At the SevenNet-l3i5 (machine-learned potential) level, 21R-carborundum shows a cell volume V (hexagonal axes) of 440.8 Å³ and a number of formula units Z of 21.